Q: What does DFT (r2SCAN) give for LaAu6Al4 (P-6m2)?
A: The E above hull is 11 meV per atom, the crystal binding energy relative to isolated atoms is 4.11 eV atom⁻¹, the electronic DOS g(E_F) is 0.35 per eV per atom, the γ_band is 9.0 mJ/(mol K²), the mass per unit volume is 11.72 g/cc and the SOC-corrected formation energy is -0.600 eV atom⁻¹.

Q: What does DFT (r2SCAN) give for LaCuIn5 (P4/mmm)?
A: The E above hull is 25 meV per atom, the crystal binding energy relative to isolated atoms is 3.18 eV atom⁻¹, the electronic DOS g(E_F) is 0.43 per eV per atom, the γ_band is 7.07 mJ/(mol K²) and the mass per unit volume is 7.52 g/cc.